Task: estimate the r2SCAN+U result for monoclinic FeSr<sub>2</sub>SbO<sub>6</sub> (P2<sub>1</sub>/c) (at a temperature of 600 K).
Answer: third- to second-order force ratio F<sub>3</sub>/F<sub>2</sub> in percent at classical thermal displacements 21, percentage share of four-phonon interactions in the scattering of heat-conducting phonons 25 and off-diagonal contribution to lattice thermal conductivity in percent 43

Q: What does r2SCAN+SOC give for the (11-20) surface of Ta2W2Mo (R-3m) (9.0 Å film)?
A: The surface formation energy is 3.1 J/m2.

Task: estimate the r2SCAN with HSE06 band edges result for a F-on-Se substitution (FSe) in orthorhombic Be<sub>2</sub>CdSe<sub>3</sub> (Fdd2) (16b (0.03 0.42 0.62), allowed μ<sub>i</sub> giving the lowest defect E<sub>form</sub>) (remark: further charges may be stable).
Answer: formation energy (E<sub>F</sub> = E<sub>g</sub>/2) 1.87 eV

Q: What does r2SCAN meta-GGA give for monoclinic CuPdCa<sub>2</sub> (P2<sub>1</sub>/m)?
A: The reflectivity (450 nm) is 46 %, the reflectivity (550 nm) is 57 %, the reflectivity (633 nm) is 63 % and the reflectivity (650 nm) is 62 %.